{"compound": "Ni₄Ta₂O₉", "space_group": "P3̄c1, No. 165", "method": "r2SCAN+U", "remark": "without scattering by spins", "κL along a at room temperature (BTE, r2SCAN+U) [W/(m·K)]": 8.19, "lattice contribution to the thermal conductivity along b at room temperature (Peierls–Boltzmann equation, r2SCAN with a Hubbard U correction) [W/(m·K)]": 8.19, "c-axis lattice thermal conductivity at room temperature from the Boltzmann transport equation with r2SCAN+U [W/(m·K)]": 8.11, "r2SCAN+U Boltzmann-transport lattice thermal conductivity κl along the highest-κ direction at room temperature [W/(m·K)]": 8.19, "average lattice thermal conductivity of the isotopically pure crystal at room temperature (BTE, r2SCAN+U) [W/(m·K)]": 8.24}
{"compound": "MgNiO₂", "space_group": "P4/mmm, No. 123", "method": "r2SCAN+U", "remark": "without scattering by spins", "κL along a at room temperature (BTE, r2SCAN+U) [W/(m·K)]": 44.95, "lattice contribution to the thermal conductivity along b at room temperature (Peierls–Boltzmann equation, r2SCAN with a Hubbard U correction) [W/(m·K)]": 44.95, "c-axis lattice thermal conductivity at room temperature from the Boltzmann transport equation with r2SCAN+U [W/(m·K)]": 43.15, "r2SCAN+U Boltzmann-transport lattice thermal conductivity κl along the highest-κ direction at room temperature [W/(m·K)]": 44.95, "average lattice thermal conductivity of the isotopically pure crystal at room temperature (BTE, r2SCAN+U) [W/(m·K)]": 46.99}
{"compound": "AgMnO₂", "space_group": "C2/m, No. 12", "method": "r2SCAN+U", "remark": "without scattering by spins", "κL along a at room temperature (BTE, r2SCAN+U) [W/(m·K)]": 9.09, "lattice contribution to the thermal conductivity along b at room temperature (Peierls–Boltzmann equation, r2SCAN with a Hubbard U correction) [W/(m·K)]": 33.12, "c-axis lattice thermal conductivity at room temperature from the Boltzmann transport equation with r2SCAN+U [W/(m·K)]": 26.58, "r2SCAN+U Boltzmann-transport lattice thermal conductivity κl along the highest-κ direction at room temperature [W/(m·K)]": 33.12, "average lattice thermal conductivity of the isotopically pure crystal at room temperature (BTE, r2SCAN+U) [W/(m·K)]": 23.31}